Computed values

Cd1 O7 Si2 Sn1 [C2] | PBE | cell volume 271.6 Å³ | number of atoms in the cell 22